First-principles data

compound & space group & theory & volume of the conventional unit cell [Å³] & number of formula units Z \\
\hline
ClHV₄ & P1̄ & DFT (PBE) & 72.34 & 1 \\